With r2SCAN+rVV10, we obtain for strontium calcium zinc nitride (SrCa2ZnN) (P4/mmm, tetragonal) an E above hull of 85 meV atom⁻¹, a cohesive energy of the solid of 3.12 eV/atom, an electronic DOS g(E_F) of 0.07 per eV per atom, a bare electronic specific heat coefficient γ of 0.85 mJ/(mol K²) and a mass density of 3.32 g cm⁻³.
Calculations on SrY(BO3)2 (R-3, rhombohedral) with DFT-r2SCAN yield an E above hull of 117 meV atom⁻¹, a cohesive energy of the solid of 6.47 eV/atom, an electronic DOS g(E_F) of 0.56 per eV per atom, a bare electronic specific heat coefficient γ of 13.1 mJ/(mol K²) and a mass density of 3.67 g cm⁻³.
Calculations on rubidium silver vanadium bromide (Rb3Ag2VBr9) (P-3m1, trigonal) with r2SCAN+U+rVV10 yield an E above hull of 28 meV atom⁻¹, an electronic DOS g(E_F) of 0.16 per eV per atom, a bare electronic specific heat coefficient γ of 5.5 mJ/(mol K²) and a mass density of 4.52 g cm⁻³.
With DFT-r2SCAN, we obtain for Sr2NiAuAs2 (P-6m2) an E above hull of 49 meV atom⁻¹, a cohesive energy of the solid of 3.83 eV/atom, an electronic DOS g(E_F) of 0.39 per eV per atom, a bare electronic specific heat coefficient γ of 5.58 mJ/(mol K²), a mass density of 6.88 g cm⁻³ and a DFT+SOC formation energy of -0.930 eV/atom.
Calculations on palladium gold telluride (Pd5Au2Te) (I4/mmm, tetragonal) with DFT-r2SCAN yield an E above hull of 29 meV atom⁻¹, a cohesive energy of the solid of 3.87 eV/atom, an electronic DOS g(E_F) of 0.62 per eV per atom, a bare electronic specific heat coefficient γ of 11.60 mJ/(mol K²), a mass density of 13.37 g cm⁻³ and a DFT+SOC formation energy of -0.162 eV/atom.
Calculations on cesium neptunium selenide (Cs2NpSe4) (I4/mmm, tetragonal) with r2SCAN+rVV10 yield an E above hull of 118 meV atom⁻¹, a cohesive energy of the solid of 3.76 eV/atom, an electronic DOS g(E_F) of 0.42 per eV per atom, a bare electronic specific heat coefficient γ of 6.93 mJ/(mol K²), a mass density of 5.21 g cm⁻³ and a DFT+SOC formation energy of -1.313 eV/atom.
With r2SCAN+rVV10, we obtain for tantalum palladium selenide (TaPdSe5) (Cmcm, orthorhombic) an E above hull of 10 meV atom⁻¹, a cohesive energy of the solid of 4.32 eV/atom, an electronic DOS g(E_F) of 0.21 per eV per atom, a bare electronic specific heat coefficient γ of 3.50 mJ/(mol K²), a mass density of 7.16 g cm⁻³ and a DFT+SOC formation energy of -0.566 eV/atom.
With DFT-r2SCAN, we obtain for Ta6Ga5 intermetallic (P6_3/mmc, hexagonal) an E above hull of 82 meV atom⁻¹, a cohesive energy of the solid of 5.89 eV/atom, an electronic DOS g(E_F) of 0.46 per eV per atom, a bare electronic specific heat coefficient γ of 11.9 mJ/(mol K²), a mass density of 12.81 g cm⁻³ and a DFT+SOC formation energy of -0.265 eV/atom.
Calculations on Ni14RuCu intermetallic (Amm2, orthorhombic) with DFT-r2SCAN yield an E above hull of 63 meV atom⁻¹, a cohesive energy of the solid of 4.65 eV/atom, an electronic DOS g(E_F) of 1.15 per eV per atom, a bare electronic specific heat coefficient γ of 43.2 mJ/(mol K²) and a mass density of 9.43 g cm⁻³.
Calculations on La5ZnGa4 (P4/mmm) with DFT-r2SCAN yield an E above hull of 59 meV atom⁻¹, a cohesive energy of the solid of 3.81 eV/atom, an electronic DOS g(E_F) of 0.76 per eV per atom, a bare electronic specific heat coefficient γ of 17.9 mJ/(mol K²) and a mass density of 6.44 g cm⁻³.
Calculations on NbCuZnAl intermetallic (Pmmm, orthorhombic) with DFT-r2SCAN yield an E above hull of 81 meV atom⁻¹, a cohesive energy of the solid of 4.09 eV/atom, an electronic DOS g(E_F) of 0.40 per eV per atom, a bare electronic specific heat coefficient γ of 3.76 mJ/(mol K²) and a mass density of 7.08 g cm⁻³.
With DFT-r2SCAN, we obtain for Sc2Ni3Pt3 intermetallic (Pmmm, orthorhombic) an E above hull of 2 meV atom⁻¹, a cohesive energy of the solid of 5.69 eV/atom, an electronic DOS g(E_F) of 0.53 per eV per atom, a bare electronic specific heat coefficient γ of 9.92 mJ/(mol K²), a mass density of 12.45 g cm⁻³ and a DFT+SOC formation energy of -0.793 eV/atom.